Simulation summary

When AgSb3O6 in P2/m, monoclinic is calculated with DFT-LDA, the lowest zone-centre optic mode frequency (negative when imaginary) is -227.9 1/cm.

When potassium aluminum fluoride (KAlF4) in P4/mbm, tetragonal is calculated with r2SCAN meta-GGA (remark: has imaginary modes; without LO-TO splitting), the top zone-centre optical mode is 665 1/cm.